DFT results

Task: estimate the HSEsol result for TiTa2B4 [Immm, orthorhombic].
Answer: calculated band-gap energy 0.00 eV

Q: What does r2SCAN+rVV10 give for CuCoMnTe3 [P2_1/m, monoclinic]?
A: The copper electric field gradient (Vzz) is 0.90 ×10²¹ V/m², the (Vxx − Vyy)/Vzz at the Cu site is 0.93, the absolute value of the nuclear quadrupole coupling constant of copper is 4.78 MHz, the highest Cu NQR frequency is 2.71 MHz, the cobalt electric field gradient (Vzz) is 3.74 ×10²¹ V/m² and the (Vxx − Vyy)/Vzz at the Co site is 0.50.

Task: estimate the r2SCAN result for delafossite CuInO2 [R-3m].
Answer: mean energy of the longitudinal polar phonons 60 meV

Task: estimate the PBEsol result for BaCuSn3 [I4mm].
Answer: atomic volume 26.0 Å³ per atom